DFT results

With r2SCAN meta-GGA, we obtain for tetragonal Hf5PdZn4 (space group P4/mmm) an energy above hull of 42 meV/atom, a cohesive energy of 4.48 eV/atom, a states at Fermi level of 0.43 per eV per atom, an unenhanced Sommerfeld coefficient of 10.1 mJ/(mol K²), a density of 11.79 g/cm³ and a formation energy with spin-orbit coupling of -0.300 eV/atom.

With r2SCAN+U, we obtain for SrNiP2O7 (space group P21/c) a vibrational entropy (50 K) of 12 J/(mol K), a vibrational entropy (100 K) of 50 J/(mol K), a vibrational entropy (200 K) of 125 J/(mol K), a vibrational entropy (298 K) of 190 J/(mol K), a vibrational entropy (600 K) of 339 J/(mol K) and a vibrational entropy (1000 K) of 466 J/(mol K).